Computed values

formula & symmetry & method & cell volume [Å³] & number of atoms in the cell \\
\hline
SrCdOTe & Cmc2₁ & GGA-PBEsol & 410.8 & 16 \\